Calculated properties

crystal, symmetry, case, functional, remark, result
RuMo5Cu2, P-6m2, -, HSE06 hybrid DFT, -, computed band gap 0.0 eV
CrSr₂BaF₈, "P1̄, triclinic", -, r2SCAN+U, without LO-TO splitting, maximum zone-center phonon frequency (no LO-TO splitting) 472 cm⁻¹
Cr3GaN, P-4m2, "(001) surface, ending in Cr over N", r2SCAN meta-GGA, -, work function Φ 4.2 eV
PtFe₅(112̄0), "R3̄m, rhombohedral", 5.8 Å thin film, DFT (PBEsol), not the ground state, work function Φ 4.5 eV
Pt₂Sc₂Ca, "I4/mmm, tetragonal", -, r2SCAN meta-GGA, -, volume per atom 22 Å³ per atom
Al₂Cs₂Si₃O₁₀, "Fdd2, orthorhombic", -, r2SCAN meta-GGA, -, per-atom electron population of the occupied Cs(5p) states 5.9; Cs 5p-band center vs. VBM (occupied states) -6.10 eV; per-atom electron population of the occupied Al(3p) states 0.7; Al 3p-band center vs. VBM (occupied states) -3.41 eV; per-atom electron population of the occupied Si(3p) states 0.9; Si 3p-band center vs. VBM (occupied states) -4.06 eV
SbO₂At, "Cmcm, orthorhombic", -1% isotropic strain within the (001) plane, rVV10, doubtful, density of states within about 0.2 eV of the Fermi energy 0.482 states/eV per atom
ZnTe, F-43m, interstitial Mo, HSE06 hybrid DFT, -, free-to-bound emission linewidth at room temperature (hole capture in charge state 0) 0.26 eV
Al₂CaBa₂As₄, "C2/m, monoclinic", "C_As center, 4i, frac. coords. 0.21 0 0.18, growth conditions minimizing the defect's E_form", r2SCAN+rVV10 with HSE06 band edges, -, formation energy in the 0 charge state with the Fermi level at the valence band maximum 2.49 eV; formation energy in the -1 charge state with the Fermi level at the valence band maximum 2.52 eV
amorphous Si₀.₈₇Ba₀.₁₃O₀.₆₆N₀.₈₀₇, -, -, r2SCAN+rVV10, a learned potential made the glass; this method failed its lab check; its conductivities tend to be low, thermal conductivity at room temperature from Allen-Feldman theory 0.896 W/(m·K); Dth at room temperature 0.482 mm²/s
InAgCs₂Cl₆ double perovskite, "Fm3̄m, cubic", structure from r2SCAN with the rVV10 vdW correction, r2SCANh, -, computed lowest direct bandgap 2.32 eV
Ag2CdGeTe3Se, Cm, -, r2SCAN with spin–orbit coupling, "The undoped crystal's own electrons and holes change the coefficient by 10 μV/K or more up to 10¹⁸ per cm³ at 300 K, up to 10¹⁹ at 600 K and up to 10²⁰ at 900 K, and the second set's often at heavier doping and lower temperature too. Those values, of which some even have their sign reversed, hang on the gap, and on giving electrons and holes the same relaxation time. r2SCAN usually makes a gap too narrow. HSE06 gives these bands a gap of 0.50 eV", undoped Seebeck coefficient at room temperature in the density-of-states scattering model -270 μV/K; undoped Seebeck coefficient at 600 K in the density-of-states scattering model -140 μV/K; undoped Seebeck coefficient at 900 K in the density-of-states scattering model -98 μV/K
SrIn2Se2S2, Cccm, holes, r2SCAN with spin–orbit coupling, -, thermoelectric power (TEP) at 900 K with doping of 1e+18 per cubic centimetre 733 μV/K; thermoelectric power (TEP) at 900 K with doping of 1e+19 per cubic centimetre 535 μV/K; thermoelectric power (TEP) at 900 K with doping of 1e+20 per cubic centimetre 338 μV/K; thermoelectric power (TEP) at 900 K with doping of 1e+21 per cubic centimetre 151 μV/K
UCs₂O₂Se₂, "C2/m, monoclinic", -, r2SCAN+rVV10, -, first moment of the normalized cesium partial phonon density of states 63 cm⁻¹; first moment of the normalized uranium partial phonon density of states 131 cm⁻¹; first moment of the normalized oxygen partial phonon density of states 395 cm⁻¹; first moment of the normalized selenium partial phonon density of states 119 cm⁻¹
PbNaSeF, "P4/nmm, tetragonal", -, DFT (PBEsol), -, volume per atom 21 Å³ per atom
MoGa₂O₆, "P4₂/mnm, tetragonal", temperature: 300, DFT (PBEsol), -, "largest eigenvalue of the κl tensor at room temperature (Peierls–Boltzmann equation, DFT-PBEsol) 4.75 W/(m·K); κl,avg (300 K, isotopically pure, BTE, PBEsol) 4.52 W/(m·K); proportion of heat-carrying phonon scattering caused by 4-phonon interactions at room temperature (Peierls-Boltzmann equation, DFT-PBEsol) 11.2 %; MFP above which phonons contribute half of κL at room temperature from the Boltzmann transport equation with PBEsol 7.0 nm; κL along a at room temperature (PBEsol, phonon BTE) 4.75 W/(m·K); κph,b (300 K, PBEsol BTE) 4.75 W/(m·K)"
Bi₃Zn₃Zr₁₀, "P6̄2m, hexagonal", -, r2SCAN meta-GGA, -, Zr 4d projected DOS at the Fermi level (states/eV per Zr atom) 0.47; Zn 3d projected DOS at the Fermi level (states/eV per Zn atom) 0.014; Bi 6s projected DOS at the Fermi level (states/eV per Bi atom) 0.003; Bi 6p projected DOS at the Fermi level (states/eV per Bi atom) 0.050
Si₂BP, "R3m, rhombohedral", -, r2SCAN meta-GGA, -, crystal density 2.58 g/cm^3; signed distance to the hull of all other phases (positive above) 280 meV/atom; cohesion energy 4.69 eV/atom
Ga₂Al₅As₄Bi₃, "R3m, rhombohedral", -, PET-OMAD-S (machine-learned potential), -, volume per atom 26 Å³ per atom
CuPtMg₂, "I4̄m2, tetragonal", -, r2SCAN meta-GGA, -, Pt 5d projected DOS at the Fermi level (states/eV per Pt atom) 0.17; Cu 3d projected DOS at the Fermi level (states/eV per Cu atom) 0.072
In₂SiTe₆, "C2/c, monoclinic", -, r2SCAN+rVV10 shifted to the HSE06 gap, -, computed optical absorption onset relative to Eg 0.18 eV; energy at which direct absorption first reaches 10 per micrometre 1.68 eV; α at 589 nm (direct transitions only) 26 per μm; photovoltaic efficiency limit of a 0.5 μm film from direct optical transitions 27.5 %
AuLaSrTe₂S(1 3 0), "Cmcm, orthorhombic", "top layer Au, then S, from the bulk band edges", HSE06 hybrid DFT, -, E_vac − E_VBM 4.6 eV
NaGe₆As₆, "C2/m, monoclinic", -, r2SCAN meta-GGA, -, mean Na Bader volume 10.8 Å3; mean Ge Bader volume 20.0 Å3; mean As Bader volume 30.5 Å3
Al₂PtIr, "P4/mmm, tetragonal", -, LAK, -, computed band gap 0.0 eV
Nb₂AsP, "C2, monoclinic", -, PET-MAD-S 1.6+D3(BJ) (machine-learned potential), -, bulk modulus K 168 GPa
Au, "C2/m, monoclinic", "Pt_Au center (site 2 of 2), 1 in every 27 substituted", DFT-LDA, doubtful: it includes the strain energy of another functional's geometry, substitution energy 0.2 eV
Sc4InGe3O4, P-4m2, -, r2SCAN meta-GGA, -, crystal density 4.90 g/cm^3; signed distance to the hull of all other phases (positive above) 125 meV/atom; cohesion energy 5.68 eV/atom; electronic DOS g(EF) 0.28 per eV per atom
PtNiS₂(1 1 1), "Pmna, orthorhombic", NM calculation, r2SCAN meta-GGA, -, γ_surf 0.8 J m-2
Cd₃HgTe₄, "I4̄2m, tetragonal", -, r2SCAN+rVV10 and r2SCAN, -, frequency of the most intense IR-active phonon 132 cm⁻¹; integrated intensity of the strongest infrared absorption band 454 km/mol; total infrared intensity 1029 km/mol; highest polar LO phonon frequency 162 cm⁻¹
TiZnY₂O₆, "P2₁/c, monoclinic", -, HSE06 hybrid DFT, -, computed band gap 4.8 eV
Ti2Pb, Cmcm, -, r2SCAN meta-GGA, -, lowest zone-center optical phonon frequency (negative if imaginary) 70.04 cm⁻¹
AgMgCa₃, "P2₁/m, monoclinic", -, r2SCAN meta-GGA, -, ratio of absorption cross-section to particle volume for a small sphere suspended in water at wavelengths of 400 to 700 nm 63 μm²/μm³; ratio of absorption cross-section to particle volume for a small sphere suspended in water at wavelengths of 700 to 1350 nm 4.1 μm²/μm³